Simulation summary

Compound	Symmetry	System	Method	Remark	Result
zinc-blende Ge₀.₅Si₀.₅	-	palladium interstitial, at the chemical potential limit most favorable to the defect	r2SCAN with HSE06 band edges	further charges may be stable	formation energy with the Fermi level at midgap 1.98 eV
SnClI	Pnma, No. 62	-	DD-r2SCANH	-	calculated largest eigenvalue gap in the neighborhood of the Fermi level 3.512 eV; calculated energy gap between occupied and unoccupied states 3.512 eV
amorphous Al–Hf–O (25 at.% Al, 12.5 at.% Hf and 62.5 at.% O)	-	carbon dopant on an oxygen site, avg. over sites	HSE06	this method missed its lab check; a learned potential made the glass	unrelaxed charge transition level from E_VBM, +2 → +1 in the +2 geometry 4.53 eV; E_C − E_t, vertical transition +2 → +1 1.25 eV; unrelaxed charge transition level from E_VBM, +1 → +2 in the +1 geometry 1.02 eV; E_C − E_t, vertical transition +1 → +2 4.71 eV; unrelaxed charge transition level from E_VBM, +1 → 0 in the +1 geometry 4.72 eV; E_C − E_t, vertical transition +1 → 0 1.01 eV
intermetallic Ba₂Au₃Zn₄Sn	C222, No. 21	copper dopant on a zinc site (site 2 of 3), 1/12 substitution	HSE06	-	density of states within about 0.4 eV of the Fermi energy 0.403 states/eV per atom
VN(100)/GeSb₂Te₄(0001) stack	-	-	r2SCAN+rVV10	-	shortest interatomic distance across the interface 3.08 Å
RbNaSiF₆	P312, No. 149	-	r2SCAN shifted to the HSE06 gap	-	absorption threshold for vertical transitions at α = 1 μm⁻¹ 9.70 eV; calculated excess of the optical onset over the energy gap 0.70 eV; absorption threshold for vertical transitions at α = 10 μm⁻¹ 10.17 eV; α at 589 nm (direct transitions only) 0.00 per μm; η_max of an ideal 0.5 μm thick solar cell (direct transitions only) 0.0 %
ordered BaTe₀.₂₅Se₀.₇₅	Pmmm, No. 47	T = 600 K	r2SCAN+rVV10	-	size of cubic forces relative to harmonic forces in per cent for classical thermal motion 28; percentage of the inverse lifetime of heat-carrying phonons due to four-phonon collisions 21; wave-like tunneling share of κ_L in percent 8
Ba₆IrS₂Br₃	C2/m, No. 12	-	r2SCAN+rVV10	-	zz component of the S electric-field-gradient tensor in its principal axis system 0.99 ×10²¹ V/m²; asymmetry parameter of the electric field gradient at S 0.37; S quadrupolar coupling magnitude 1.66 MHz; frequency of the uppermost S NQR line 0.848 MHz